{"compound": "hexagonal LaCrSi3", "space_group": "P63/mmc, no. 194", "method": "DFT (r2SCAN)", "average volume per atom [A^3/atom]": 17.9}